Simulation summary

* Al₃NP₂ (No. 156): DFT-PBEsol unit-cell volume (Z = 1) 101.0 Å³
* TiNbCo3Al3 (Pmm2): DFT (r2SCAN) (remark: doubtful) unit-cell volume (Z = 1) 110.8 Å³, volume per atom 13.85 Å³
* Zn₂₃Be₈PtTe₃₂ (No. 111): HSEsol unit-cell volume 1680 Å³, number of formula units Z 1
* Rn (No. 194): vdW-DF3-opt2 unit-cell volume 124.9 Å³, number of atoms in the cell 2
* SrPdTe (F-43m): DFT-PBEsol unit-cell volume (Z = 4) 313.7 Å³
* Ti₃IrSe₈ (No. 166): r²SCAN+rVV10 unit-cell volume (hexagonal axes, Z = 3) 793.4 Å³
* SnSi₇ (No. 215): DFT-PBE unit-cell volume 177.1 Å³, number of formula units Z 1
* KIn₂ClBr₂ (No. 139): DFT (r2SCAN) unit-cell volume 419.6 Å³, number of atoms in the cell 12
* Pb₄Sn₃S₇ (No. 44): hybrid DFT (HSE06) unit-cell volume (28 atoms) 721.0 Å³, volume per atom 25.75 Å³
* nickel monophosphide (NiP) (No. 63): AM05 unit-cell volume (8 atoms) 93.76 Å³
* Cd2Hg2Zn3Te7 (R3m): PBEsol0+SOC unit-cell volume (hexagonal axes, Z = 3) 1309 Å³
* CaMgF4 (Pmn21): DFT-PBE unit-cell volume 139.7 Å³, number of atoms in the cell 12
* LiScTi₂O₆ (No. 146): DFT (r2SCAN) unit-cell volume (hexagonal axes) 316.2 Å³, number of atoms in the cell 30
* HfRu₂Se₆ (No. 58): r²SCAN+rVV10 unit-cell volume (Z = 2) 373.9 Å³, volume per atom 20.77 Å³
* KErMo₂O₈ (No. 60): DFT (r2SCAN) unit-cell volume (Z = 4) 734.4 Å³
* D022 VNi₃: AM05 unit-cell volume (8 atoms) 85.69 Å³
* CuZn₂O₃ (No. 6): DFT (r2SCAN) unit-cell volume (Z = 4) 273.8 Å³
* MgAu2(SO4)4 (Fdd2): hybrid DFT (HSE06) unit-cell volume 2576 Å³, number of formula units Z 8, volume per atom 14.00 Å³
* PbIn₂ThTe₄ (No. 10): r²SCAN+rVV10 unit-cell volume (Z = 1) 282.5 Å³, volume per atom 35.31 Å³
* Cs2HfTe3 (Cmcm): r²SCAN+rVV10 unit-cell volume (Z = 4) 1051 Å³
* CsHg₂P (No. 141): DFT (r2SCAN) unit-cell volume 728.8 Å³, number of atoms in the cell 16
* Hf₂ZrSnO₈ (No. 25): DFT-PBE unit-cell volume 138.3 Å³, number of formula units Z 1
* Ac₄NiMn₃O₁₂ (No. 148): r²SCAN+U unit-cell volume (hexagonal axes, Z = 3) 742.8 Å³
* TaVRe (No. 107): DFT (r2SCAN) unit-cell volume 91.08 Å³, number of formula units Z 2
* Sn₇Ge₃ (No. 1): DFT (r2SCAN) unit-cell volume 312.8 Å³, number of formula units Z 1
* TiNb₂Sn (No. 131): MACE-MPA-0 (machine-learned potential) unit-cell volume 149.6 Å³, number of formula units Z 2, volume per atom 18.70 Å³
* Sc6ZnSb2 (P-62m): DFT (r2SCAN) unit-cell volume (9 atoms) 205.7 Å³, volume per atom 22.86 Å³
* Y3Cu2Ge3 (P-62m): DFT-PBE unit-cell volume 169.8 Å³, number of atoms in the cell 8
* Cs₃RbK₂As₂ (No. 156): DFT-PBEsol unit-cell volume 335.0 Å³, number of formula units Z 1
* CSi2 (Imma): PET-MAD-S 1.6 (machine-learned potential) unit-cell volume (Z = 4) 147.2 Å³, volume per atom 12.27 Å³
* ordered GaP₀.₅As₀.₅ (No. 160): PET-OMat-S+D3(BJ) (machine-learned potential) unit-cell volume (hexagonal axes, 24 atoms) 516.5 Å³
* WOs2 (Cmcm): DFT (r2SCAN) unit-cell volume (12 atoms) 175.8 Å³